Calculated properties

1. Ca3N2 (space group R-3c): r2SCAN meta-GGA frequency of the strongest IR mode 327 cm⁻¹, infrared intensity I_IR of the strongest IR-active phonon 2064 km/mol, ΣI_IR 4894 km/mol, wavenumber of the highest-lying longitudinal polar phonon 522 cm⁻¹
2. non-crystalline SiN₁.₃₃₃, beryllium substitutional on silicon, mean over sites: HSE06 hybrid DFT (remark: this method failed its lab check in oxides; a learned potential made the glass) (0/−) acceptor level above the valence band 1.31 eV, (0/−) acceptor level below the conduction band 2.90 eV, (−/2−) double acceptor level above the valence band 1.13 eV, (−/2−) double acceptor level below the conduction band 3.08 eV, (0/2−) transition level above the valence band 1.22 eV, (0/2−) transition level below the conduction band 2.99 eV
3. Ag3CdCl8 (space group C2/m): r2SCAN+rVV10 layer exfoliation energy 14.0 meV Å⁻², E_exf per atom 59 meV per atom, monolayer work function 7.10 eV, monolayer total magnetic moment 2.89 μB per formula unit, monolayer thickness t (top to bottom atomic plane) 2.97 Å
4. Gd(OH)S (space group P2₁/m): r2SCAN meta-GGA m_h* along a 0.61 m₀, hole eff. mass (b direction) 0.91 m₀, effective mass of holes along c* 12 m₀
5. Ca₄TiO₅ (space group R3̄m): r2SCAN+U formation energy from the elements -3.12 eV per atom
6. ScTiTa₂C₄ (space group P2/m): r2SCAN meta-GGA shear elastic modulus 210 GPa, Young's modulus E 501 GPa, negative ratio of transverse to axial strain 0.19, mass density 9.37 g/cm³, K 270 GPa, universal anisotropy 0.02
7. Mg₅RhAu₆ (space group Immm): r2SCAN meta-GGA V_zz(Rh) -1.26 ×10²¹ V/m², electric field gradient asymmetry η at the rhodium nucleus 0.66
8. 2H-SnS2 (space group P-3m1): AMSET without the carriers' screening of phonons (r2SCAN's bands fitted to HSE06's, with spin-orbit coupling) thermoelectric power from AMSET for 10¹⁹ holes/cm³ at 600 K 487 μV K⁻¹, hole POP scattering rate at 600 K (undoped crystal) 254.4 per ps, POP share of the total hole scattering rate at 600 K (pure crystal) 83 %, σ (p = 10¹⁹ cm⁻³, 600 K, AMSET) 8 S/cm
9. PdPtSe₄ (space group C2/m): r2SCAN+rVV10 real part of the dielectric constant at a wavelength of 633 nm 1.3, dielectric loss factor ε″ at 633 nm wavelength 25
10. AuBiOS (space group Cmme), tin substitutional on bismuth, 1 in 8: optB86b-vdW (remark: doubtful: it includes the strain energy of another functional's geometry) energy of substitution 0.15 eV
11. TaWB₂ (space group Amm2): r2SCAN meta-GGA interband imaginary permittivity ε″ at 0.5 eV 37, interband imaginary permittivity ε″ at 0.75 eV 39, interband imaginary permittivity ε″ at 1 eV 37, interband imaginary permittivity ε″ at 1.25 eV 26, interband imaginary permittivity ε″ at 1.5 eV 24, interband imaginary permittivity ε″ at 2 eV 16
12. SnTe₀.₂₅Se₀.₇₅ (space group Pnma), disordered solid solution: HSE06 hybrid DFT theoretical band gap 1.00 eV
13. La₂CuZn₃Al₄ (space group P4̄m2): r2SCAN meta-GGA bulk modulus 81 GPa
14. Ta₂Fe (space group P3̄m1), at 2.5 GPa: DFT (PBEsol) V/N 14.8 Å³/atom
15. WAlO₄ (space group C2/m), +3% shear strain between [100] and [010]: HSE06 hybrid DFT theoretical band gap 2.34 eV
16. Ra2CaSeO6 (space group Fm-3m): MS0 (remark: doubtful) hole conductivity effective mass (directional harmonic mean) 2.349 m₀
17. K₂IrF₆ (potassium hexafluoroiridate(IV)) (space group P3̄m1), (0001) slab, top layer K, then 3 F, from the bulk band edges: r2SCAN meta-GGA E_vac − E_CBM 4.96 eV
18. Pt3Al5 (space group Cmmm): SevenNet-l3i5 (machine-learned potential) bulk modulus 145 GPa
19. Sc₃Ti₄WN₈ (space group R3̄m), no spin: r2SCAN meta-GGA V/N 10.1 Å³/atom
20. MgGa₂P₂ (space group P6₃/mmc): r2SCAN meta-GGA bulk modulus 77 GPa
21. MgZnNiMnTi₄O₁₂ (space group P1): r2SCAN+U single-crystal elastic constant C45 -2.3 GPa, single-crystal elastic constant C46 1.1 GPa, single-crystal elastic constant C56 -17.6 GPa
22. Ta2O5 (space group C2/m), -2.25% biaxial strain in the (010) plane, other dimensions held: DFT (PBEsol) hole conductivity effective mass (directional harmonic mean) 1.231 m₀, strain energy 13.92 meV per atom, mean in-plane stress σ_∥ (positive = tensile) -5.438 GPa
23. Ag₁₀Si₃S₁₁ (space group P1̄): r2SCAN meta-GGA distance to the convex hull 0.0 meV per atom, crystal binding energy relative to isolated atoms 3.53 eV per atom, mass density 5.12 g/cm³ [measured: Ag10Si3S11 (triclinic): density = 5.158 g/cm³ (calculated from X-ray cell)]
24. stibivanite (VSb₂O₅) (space group C2/c): r2SCAN+U ratio of bulk modulus to shear modulus 1.17, longitudinal sound velocity v_L 3.40 km/s, transverse sound velocity 2.15 km/s, average acoustic velocity 2.37 km/s, Debye characteristic temperature 285 K, minimum lattice thermal conductivity 0.70 W/(m·K)
25. MgZn₂Se₂Te (space group Imm2), bismuth substitutional on magnesium, 1 in 5: EV93 theoretical energy separation between the highest filled and lowest empty states 0.671 eV
26. Ba₇In₃O₂ (space group Cmmm): Meep, on r2SCAN wire grid polarizer contrast ratio at 193 nm 2.7 dB, TM transmittance of the wire-grid polarizer at 193 nm 16 %
27. Au₃InBi (space group P2₁/m): r2SCAN meta-GGA (remark: elastically unstable) single-crystal elastic constant C46 -12.3 GPa
28. Sr₂In₇ (space group P3̄m1): r2SCAN meta-GGA Bader volume averaged over Sr sites 21.8 Å3, Bader volume averaged over In sites 30.2 Å3
29. La2Zr2O7 (space group Fd-3m): r2SCAN meta-GGA mean α_L (1000 K) 11.1 ppm/K, mean α_L (1300 K) 11.2 ppm/K
30. K₂TlCl₃ (space group Immm): HSE06+BSE (remark: doubtful: the k-points may have missed a band edge, or a crossing of bands) binding energy E_b of the lowest-energy direct exciton 1.206 eV, E_opt (first bright exciton) 3.721 eV, refractive index n at 589 nm with electron-hole interaction 1.996
31. Ag₂MgGeS₄ (space group Pmn2₁), p-type carriers: HSE06 with spin–orbit coupling thermopower at 900 K for a doping level of 1e+18 cm⁻³ 725 μV K⁻¹, thermopower at 900 K for a doping level of 1e+19 cm⁻³ 526 μV K⁻¹, thermopower at 900 K for a doping level of 1e+20 cm⁻³ 331 μV K⁻¹, thermopower at 900 K for a doping level of 1e+21 cm⁻³ 150 μV K⁻¹
32. PdSiTe (space group F-43m): HSE06 hybrid DFT theoretical band gap 0.00 eV